DFT results

compound  space group  method  remark  result
Hf-Cu compound HfCu  P4/nmm, no. 129  r²SCAN+D4  -  unit cell volume 66.28 Å³; number of formula units Z 2
V-Fe-Co-In compound VFeCoIn  F4̄3m, no. 216  DFT (LDA)  not the ground state  unit cell volume 199.4 Å³; number of atoms in the cell 16